orthorhombic Rh$_2$Mo$_2$WNb in Imm2
functional: HSEsol
conventional cell volume (Z = 2): 182.5 Å³

tetragonal RbCl$_2$ in I4/mmm
functional: HSE06 hybrid DFT
conventional cell volume: 464.3 Å³
number of atoms in the cell: 12

orthorhombic Cu$_3$Ti in Pmmn
functional: r2SCAN meta-GGA
conventional cell volume: 101.2 Å³
number of atoms in the cell: 8

monoclinic AgSb$_2$Se$_3$Cl in P2$_1$/m
functional: r²SCAN+rVV10
conventional cell volume: 363.7 Å³
number of formula units Z: 2

tetragonal Nb$_2$CaSrN$_2$O$_4$ in I4mm
functional: HSE06 hybrid DFT
conventional cell volume: 279.3 Å³
number of formula units Z: 2

orthorhombic CoLa$_4$Sb$_2$ in Cmmm
functional: HISS+SOC
conventional cell volume (Z = 2): 415.1 Å³

orthorhombic W$_3$Nb in Immm
functional: r2SCAN meta-GGA
conventional cell volume: 130.7 Å³
number of formula units Z: 2
volume per atom: 16.34 Å³

orthorhombic Be$_3$PBi in Pmm2
functional: SevenNet-0 (machine-learned potential)
remark: doubtful: it relaxed to a cell whose proportions differ from the given one's by over 8%
conventional cell volume: 84.12 Å³
number of formula units Z: 1

trigonal Ge$_{11}$MoTe$_8$Se$_4$ in P3m1
functional: r²SCAN+rVV10
conventional cell volume (24 atoms): 602.6 Å³

hexagonal Al$_4$ThTb in P6/mmm
functional: r2SCAN meta-GGA
conventional cell volume: 130.7 Å³
number of formula units Z: 1

Sc2ZrPt3 in Immm
functional: GGA-PBEsol
conventional cell volume (Z = 2): 220.4 Å³

Nb3Ru5Co4 in Pmmm
functional: r²SCAN+rVV10
conventional cell volume (Z = 1): 158.4 Å³
volume per atom: 13.20 Å³